Computed values

t-HfO₂(001)/hexagonal MoN(10-10); r2SCAN+rVV10 (remark: this method missed its lab check); out-of-plane static dielectric constant of the film material (bulk value) 16.9; bulk high-frequency dielectric constant of the film material along the film normal 4.48